Simulation summary

HSE06 + SOC gives the interface of ZnSe with MgSe grown on MgS0.5Se0.5(001) an electron barrier from the first layer into the second of 0.468 eV, a hole barrier from the first layer into the second of 0.926 eV, a calculated first layer's gap of 2.15 eV and a calculated second layer's gap of 3.54 eV.